First-principles data

Within r2SCAN meta-GGA, KFrN4 (space group I41/amd) is found to have an energy above hull (E_hull) of 7 meV atom⁻¹, a density of states at the Fermi energy of 0.48 per eV per atom, a band value of the electronic specific heat coefficient of 6.72 mJ/(mol K²), a density of 3.77 g/cm³ and a formation energy with SOC of -0.175 eV atom⁻¹.

Within r2SCAN meta-GGA, AlMoCo2 (space group P4/mmm) is found to have an energy above hull (E_hull) of 59 meV atom⁻¹, an atomization energy per atom of 4.88 eV atom⁻¹, a density of states at the Fermi energy of 0.32 per eV per atom, a band value of the electronic specific heat coefficient of 3.04 mJ/(mol K²) and a density of 8.09 g/cm³.

CaBa3Sb2O6 (space group P-3m1) was studied in r2SCAN meta-GGA, where its energy above hull (E_hull) equals 81 meV atom⁻¹, its atomization energy per atom equals 4.92 eV atom⁻¹, its density of states at the Fermi energy equals 0.26 per eV per atom, its band value of the electronic specific heat coefficient equals 7.4 mJ/(mol K²), its density equals 5.93 g/cm³ and its formation energy with SOC equals -2.390 eV atom⁻¹.

PdLiH (space group P4/mmm) was studied in r2SCAN meta-GGA, where its energy above hull (E_hull) equals 17 meV atom⁻¹, its atomization energy per atom equals 3.07 eV atom⁻¹, its density of states at the Fermi energy equals 0.14 per eV per atom, its band value of the electronic specific heat coefficient equals 0.99 mJ/(mol K²) and its density equals 6.27 g/cm³.